[DFT (r2SCAN)] Ga6 In1 in #125: occupation n_4p per Ga atom = 1.9, occupied Ga 4p band center relative to the Fermi level = -3.98 eV
[DFT (PBEsol)] Al1 Ca4 Co3 O10 in #8: density of states N(E) averaged over approximately EF ± 0.4 eV = 0.466 states/eV per atom, electron spin polarization in an energy window around EF = -61.16 %, highest spin moment of any atom = 2.490 μB
[DFT (r2SCAN)] B4 Fe5 Zr2 in #69: PDOS(EF) of zirconium 4d orbitals per eV per atom of Zr = 0.60, PDOS(EF) of iron 3d orbitals per eV per atom of Fe = 0.61, PDOS(EF) of boron 2p orbitals per eV per atom of B = 0.086
[r2SCAN with HSE06 band edges] Ba1 Ca2 Mg1 O8 Si2 in #147, lanthanum replacing calcium (remark: further charges may be stable): number of unpaired electrons per defect of charge +1 = 0.00, number of unpaired electrons per defect of charge 0 = 1
[r2SCAN+rVV10 with HSE06 band edges] Ta(110) [Im-3m]/Ca2V2O7(001) [P-1] contact (remark: this method failed a lab check: a barrier's change between two metals on one substrate): Schottky barrier to the conduction band = 0.660 eV, Schottky barrier to the valence band = 3.85 eV
[r2SCAN+U+rVV10 shifted to the HSE06 gap] Cl8 Cs3 Mn2 Rb1 in #164: static index of refraction (electronic only) = 1.61, electronic dielectric constant = 2.58, refractive index at 589 nm = 1.63, long-wavelength refractive-index anisotropy = 0.037, birefringence (λ = 589 nm) = 0.040, Abbe number (νd) = 44
[r2SCAN+rVV10] Au1 F4 in #43: net magnetic moment μ = 0.00 Bohr magnetons per atom
[r2SCAN + spin-orbit coupling] Mo1 N2 Zn1 in #186, electrons (remark: The undoped crystal's own electrons and holes change the coefficient by 10 μV/K or more up to 10¹⁹ per cm³ at 300 K, up to 10²⁰ at 600 K and up to 10²⁰ at 900 K, and the second set's often at heavier doping and lower temperature too. Those values hang on the gap, and on giving electrons and holes the same relaxation time. r2SCAN usually makes a gap too narrow. HSE06 gives these bands a gap of 0.53 eV): thermopower at 900 K for a doping level of 1e+18 cm⁻³ = -93 uV/K, thermopower at 900 K for a doping level of 1e+19 cm⁻³ = -106 uV/K, thermopower at 900 K for a doping level of 1e+20 cm⁻³ = -186 uV/K, thermopower at 900 K for a doping level of 1e+21 cm⁻³ = -132 uV/K
[DFT (r2SCAN)] Ga1 Hf4 In1 P2 in #187: calculated band gap = 0.00 eV
[DFT (r2SCAN)] Fe56Ta16Y13B15 glass (at.%) (remark: a learned potential made the glass): mass per unit volume = 8.554 g cm⁻³, per-atom formation energy = 0.062 eV per atom
[DFT (r2SCAN)] Ba1 Ga1 Mg2 Si1 in #107: crystal density = 3.80 g cm⁻³, energy relative to competing phases = -7 meV per atom, atomisation energy per atom = 3.00 eV per atom, electronic density of states at the Fermi level N(EF) = 0.30 per eV per atom
[r2SCAN+rVV10] Cs2 P2 Se6 in #71, T = 300 K: phonon frequency below which 50% of the heat is carried = 25 cm-1, phonon frequency below which 90% of the heat is carried = 145 cm-1
[DFT (r2SCAN)] K2AlHF4 in P4/mmm: E_f = -2.87 eV per atom
[DFT (PBEsol)] Ba1 La4 O9 Sr2 in #146: electron effective mass = 0.54 m₀
[r2SCAN + spin-orbit coupling] Co1 Sc2 Zn1 in #123: orbital moment per Co atom (M ∥ c) = 0.043 μB, local orbital moment on Sc for spin quantisation along the a axis = -0.004 μB, local orbital moment on Co for spin quantisation along the a axis = 0.045 μB
[hybrid DFT (HSE06)] Pb4 S3 Se2 Sn1(010) in #8, 6.3 Å thick film: conduction band minimum below the vacuum level = 3.67 eV